Computed values

crystal, symmetry, system, functional, remark, result, measured
TiV, Cmmm, on the lattice of TiNb, LDA, -, density of states within about 0.2 eV of the Fermi energy 2.549 states/eV per atom; mean magnitude of the group velocity on the Fermi surface 2.762 10⁵ m/s; maximum local spin moment 0.000 μB, -
trigonal Sb4AsTe7, #164, -, r2SCAN+rVV10, -, Fermi-level DOS projected onto Sb 5s orbitals (per eV per Sb atom) 0.029; Fermi-level DOS projected onto Sb 5p orbitals (per eV per Sb atom) 0.39; Fermi-level DOS projected onto As 4s orbitals (per eV per As atom) 0.002; Fermi-level DOS projected onto As 4p orbitals (per eV per As atom) 1.11; Fermi-level DOS projected onto Te 5s orbitals (per eV per Te atom) 0.034; Fermi-level DOS projected onto Te 5p orbitals (per eV per Te atom) 0.24, -
Ba3V2O8, R-3m, W on V's site, r2SCAN with HSE06 band edges, further charges may be stable, number of unpaired spins in charge state +1 0.00; number of unpaired spins in charge state 0 1, -
hexagonal YCuP, #187, -, r2SCAN, -, density of states at the Fermi level 0.44 per eV per atom, -
hexagonal gallium phosphite (Ga2(HPO3)3), #176, -, r2SCAN, -, high-frequency relative permittivity 2.66; ε_ion 3.30; refr. index 1.63; birefringence Δn 0.026; normal-incidence reflectivity from ε∞ 0.058; electronic polarizability αe 16.9 Å³ per formula unit, -
Mg12W6O29N, Cm, -, vdW-DF2, -, maximum local spin moment 0.492 μB, -
orthorhombic Cs3Pb2Br3Cl4, #71, -, r2SCAN+rVV10, -, E_hull 38 meV/atom; cohesive energy Ec 3.26 eV/atom; volumetric mass density 4.18 g/cm³; formation energy with SOC -1.694 eV/atom, -
K2Cu3Zn(PO4)3F, P21/m, -, r2SCAN+U, -, mean atoms-in-molecules (AIM) basin volume for K 19.1 Å^3; mean atoms-in-molecules (AIM) basin volume for Cu 10.0 Å^3; mean atoms-in-molecules (AIM) basin volume for Zn 10.6 Å^3; mean atoms-in-molecules (AIM) basin volume for P 2.8 Å^3; mean atoms-in-molecules (AIM) basin volume for O 14.8 Å^3; mean atoms-in-molecules (AIM) basin volume for F 12.1 Å^3, -
monoclinic ScAlCl6, #5, -, optB88-vdW, -, lowest ω_opt(Γ) (< 0 if imaginary) 88.77 cm^-1, -
perovskite dysprosium chromite, -, -, r2SCAN+U, 4f moments left out, total magnetic moment per atom 0.00 μ_B/atom, -
junction between In0.8125Ga0.1875As0.375P0.625 and InP on a (001) InP substrate, -, -, HSE06+SOC, -, ΔEc (InP relative to In0.8125Ga0.1875As0.375P0.625) 0.127 eV; ΔEv (In0.8125Ga0.1875As0.375P0.625 relative to InP) 0.202 eV; theoretical band gap Eg of In0.8125Ga0.1875As0.375P0.625 1.05 eV; theoretical band gap Eg of InP 1.38 eV, -
1T-TaS2, P-3m1, -1.2% biaxial strain in the (0001) plane, GW (G0W0@PBEsol), -, density of states within about 0.2 eV of the Fermi energy 0.440 states/eV per atom; mean magnitude of the group velocity on the Fermi surface 5.865 10⁵ m/s, -
cubic gadolinium monotelluride (GdTe), #225, -, PBEsol, -, room-temperature resistivity 31.0 μΩ·cm, resistivity 700 μΩ cm (cubic)
trigonal La6ZnGe2S14, #143, -, r2SCAN, signs depend on the cell's orientation, ionic Pockels coefficient r13 -1.39 pm/V; ionic Pockels coefficient r51 -0.08 pm/V; ionic Pockels coefficient r22 -0.08 pm/V; ionic Pockels coefficient r33 0.70 pm/V; ionic Pockels coefficient r41 0.16 pm/V; ionic Pockels coefficient r11 -0.07 pm/V, -
monoclinic La3Ir2Zn4, #12, -, r2SCAN, -, D(EF) with spin-orbit interaction 0.64 per eV per atom; cohesive energy including spin-orbit coupling 3.92 eV/atom, -
tetragonal CsAs4F13, #82, -, r2SCAN, -, highest linear electro-optical (Pockels) coefficient 17.9 pm/V; largest EO figure of merit n³r 60.4 pm/V; highest n³r normalized by the relative permittivity in the field direction 4.71 pm/V, -